{"compound": "zincblende AsGa", "system": "Ga-Ga pair (Ga_As–Ga_As)", "method": "HSE", "remark": "another spin is within 0.1 eV", "magnetic moment (q = +1) [μ_B]": 1, "magnetic moment (q = 0) [μ_B]": 2}
{"compound": "monoclinic HfO2", "space_group": "P21/c", "system": "Al-vacancy pair (Al_Hf–V_O)", "method": "HSE", "magnetic moment (q = +2) [μ_B]": 1, "magnetic moment (q = +1) [μ_B]": 0, "magnetic moment (q = 0) [μ_B]": 1, "magnetic moment (q = -1) [μ_B]": 0, "magnetic moment (q = -2) [μ_B]": 1}